Computed values

monoclinic AgCu3F9 (P21/m, No. 11)
functional: r²SCAN
net magnetic moment: 1.56 μB/formula unit

tetragonal AlCo2Ni (P4/mmm, No. 123)
functional: r2SCAN+SOC
remark: other calculations of this phase find no net moment
net magnetic moment: 3.10 μB/formula unit

monoclinic KVN2 (C2/c, No. 15)
functional: r²SCAN
net magnetic moment: 0.00 μB/formula unit

monoclinic Li2NiCr(PO4)2 (P21/m, No. 11)
functional: r2SCAN+U
net magnetic moment: 0.00 μB/formula unit